{"formula": "Rb2HCl", "sg": "P4/mbm", "xc": "GGA-PBE", "conventional cell volume (Z = 2) [Å³]": 238.2}
{"formula": "strontium titanium osmium sulfide Sr2TiOsS6", "sg": "#87", "xc": "MACE-MPA-0 (machine-learned potential)", "volume of the unit cell (Z = 2) [Å³]": 419.3, "volume per atom [Å³]": 20.96}
{"formula": "Ca4Ir2InGaN2", "sg": "I4/mmm", "xc": "LDA", "cell volume V [Å³]": 365.2, "number of formula units Z": 2, "volume per atom [Å³]": 18.26}
{"formula": "CsHSe", "sg": "P-1", "xc": "AM05", "unit cell volume (6 atoms) [Å³]": 208.8}
{"formula": "rubidium palladium sulfide Rb2Pd3S4", "sg": "#69", "xc": "r2SCAN+rVV10", "unit cell volume (36 atoms) [Å³]": 866.9, "volume per atom [Å³]": 24.08}
{"formula": "LiFeGe2O6", "sg": "#15", "xc": "r2SCAN+U", "unit cell volume [Å³]": 436.0, "number of atoms in the cell": 40}
{"formula": "sodium carbide NaC", "sg": "#142", "xc": "MACE-MPA-0 (machine-learned potential)", "unit-cell volume [Å³]": 575.8, "number of formula units Z": 16, "volume per atom [Å³]": 17.99}
{"formula": "FeB-type HfSi", "xc": "r2SCAN+rVV10", "cell volume (8 atoms) [Å³]": 134.5, "volume per atom [Å³]": 16.81}